First-principles data

Calculations on holes in SrSnO3 in Imma with HSE06 + spin-orbit coupling yield a thermoelectric power at 300 K and a carrier density of 1e+18 cm⁻³ of 699 μV K⁻¹, a thermoelectric power at 300 K and a carrier density of 1e+19 cm⁻³ of 501 μV K⁻¹, a thermoelectric power at 300 K and a carrier density of 1e+20 cm⁻³ of 306 μV K⁻¹ and a thermoelectric power at 300 K and a carrier density of 1e+21 cm⁻³ of 129 μV K⁻¹.